Computed values

According to r²SCAN+rVV10 shifted to the HSE06 gap, RuPdBr6 (C2/m) has a calculated E_onset − Eg of 0.08 eV, a photon energy hν at the 10 per micron onset of direct absorption of 1.87 eV, an absorption coefficient at 589 nm from direct transitions of 19 per μm and a maximum theoretical PV efficiency for a 0.5-micrometer-thick absorber (direct absorption only) of 29.3 %.
At the r²SCAN shifted to the HSE06 gap level, TcNbO4 (I4_1md) shows a calculated E_onset − Eg of 0.16 eV, a photon energy hν at the 10 per micron onset of direct absorption of 2.23 eV, an absorption coefficient at 589 nm from direct transitions of 3.7 per μm and a maximum theoretical PV efficiency for a 0.5-micrometer-thick absorber (direct absorption only) of 19.4 %.
According to r²SCAN+rVV10 shifted to the HSE06 gap, NbSn2Cl8 (C2/m) has a calculated E_onset − Eg of 0.19 eV, a photon energy hν at the 10 per micron onset of direct absorption of 2.75 eV, an absorption coefficient at 589 nm from direct transitions of 0.23 per μm and a maximum theoretical PV efficiency for a 0.5-micrometer-thick absorber (direct absorption only) of 11.4 %.
At the r²SCAN+rVV10 shifted to the HSE06 gap level, AuSr8P5 (I-4) shows a calculated E_onset − Eg of 0.15 eV, a photon energy hν at the 10 per micron onset of direct absorption of 1.79 eV, an absorption coefficient at 589 nm from direct transitions of 14 per μm and a maximum theoretical PV efficiency for a 0.5-micrometer-thick absorber (direct absorption only) of 24.9 %.
According to r²SCAN shifted to the HSE06 gap, Bi9YBa10O30 (P-1) has a calculated E_onset − Eg of 0.39 eV, a photon energy hν at the 10 per micron onset of direct absorption of 1.61 eV, an absorption coefficient at 589 nm from direct transitions of 34 per μm and a maximum theoretical PV efficiency for a 0.5-micrometer-thick absorber (direct absorption only) of 21.4 %.
According to r²SCAN shifted to the HSE06 gap, Tc2CaSr3N6 (P-3m1) has a calculated E_onset − Eg of 0.31 eV, a photon energy hν at the 10 per micron onset of direct absorption of 3.72 eV, an absorption coefficient at 589 nm from direct transitions of 0.00 per μm and a maximum theoretical PV efficiency for a 0.5-micrometer-thick absorber (direct absorption only) of 12.8 %.
At the r²SCAN+rVV10 shifted to the HSE06 gap level, RuLi2RbCl8 (P-1) shows a calculated E_onset − Eg of 0.02 eV, a photon energy hν at the 10 per micron onset of direct absorption of 1.40 eV, an absorption coefficient at 589 nm from direct transitions of 17 per μm and a maximum theoretical PV efficiency for a 0.5-micrometer-thick absorber (direct absorption only) of 28.6 %.
At the r²SCAN shifted to the HSE06 gap level, RbNaRuO3 (C2/c) shows a calculated E_onset − Eg of 0.21 eV, a photon energy hν at the 10 per micron onset of direct absorption of 2.90 eV, an absorption coefficient at 589 nm from direct transitions of 0.00 per μm and a maximum theoretical PV efficiency for a 0.5-micrometer-thick absorber (direct absorption only) of 12.0 %.
At the r²SCAN shifted to the HSE06 gap level, RhPbNa2F8 (P2/m) shows a calculated E_onset − Eg of 0.07 eV, a photon energy hν at the 10 per micron onset of direct absorption of 4.44 eV, an absorption coefficient at 589 nm from direct transitions of 1.5 per μm and a maximum theoretical PV efficiency for a 0.5-micrometer-thick absorber (direct absorption only) of 16.7 %.
At the r²SCAN shifted to the HSE06 gap level, TiLa2Na3S6 (C2/m) shows a calculated E_onset − Eg of 0.91 eV, a photon energy hν at the 10 per micron onset of direct absorption of 4.07 eV, an absorption coefficient at 589 nm from direct transitions of 0.00 per μm and a maximum theoretical PV efficiency for a 0.5-micrometer-thick absorber (direct absorption only) of 4.5 %.
At the r²SCAN+rVV10 shifted to the HSE06 gap level, OsKCsBr6 (C2) shows a calculated E_onset − Eg of 0.02 eV, a photon energy hν at the 10 per micron onset of direct absorption of 2.47 eV, an absorption coefficient at 589 nm from direct transitions of 0.38 per μm and a maximum theoretical PV efficiency for a 0.5-micrometer-thick absorber (direct absorption only) of 13.8 %.
At the r²SCAN+rVV10 shifted to the HSE06 gap level, Rb2NaNbTe4 (I-42m) shows a calculated E_onset − Eg of 0.02 eV, a photon energy hν at the 10 per micron onset of direct absorption of 2.03 eV, an absorption coefficient at 589 nm from direct transitions of 13 per μm and a maximum theoretical PV efficiency for a 0.5-micrometer-thick absorber (direct absorption only) of 30.1 %.
At the r²SCAN+U+rVV10 shifted to the HSE06 gap level, MoCu2KCl8 (P-1) shows a calculated E_onset − Eg of 0.01 eV, a photon energy hν at the 10 per micron onset of direct absorption of 1.01 eV, an absorption coefficient at 589 nm from direct transitions of 3.1 per μm and a maximum theoretical PV efficiency for a 0.5-micrometer-thick absorber (direct absorption only) of 22.6 %.
At the r²SCAN+rVV10 shifted to the HSE06 gap level, Cd2RbCsSb2 (P-3m1) shows a calculated E_onset − Eg of 0.02 eV, a photon energy hν at the 10 per micron onset of direct absorption of 1.11 eV, an absorption coefficient at 589 nm from direct transitions of 17 per μm and a maximum theoretical PV efficiency for a 0.5-micrometer-thick absorber (direct absorption only) of 24.4 %.
According to r²SCAN shifted to the HSE06 gap + spin-orbit coupling, BiPbTlS3 (P2_1/m) has a calculated E_onset − Eg of 0.18 eV, a photon energy hν at the 10 per micron onset of direct absorption of 1.51 eV, an absorption coefficient at 589 nm from direct transitions of 29 per μm and a maximum theoretical PV efficiency for a 0.5-micrometer-thick absorber (direct absorption only) of 14.7 %.
At the r²SCAN shifted to the HSE06 gap + spin-orbit coupling level, ZnLiCsTe2 (I-4m2) shows a calculated E_onset − Eg of 0.10 eV, a photon energy hν at the 10 per micron onset of direct absorption of 3.09 eV, an absorption coefficient at 589 nm from direct transitions of 0.00 per μm and a maximum theoretical PV efficiency for a 0.5-micrometer-thick absorber (direct absorption only) of 15.1 %.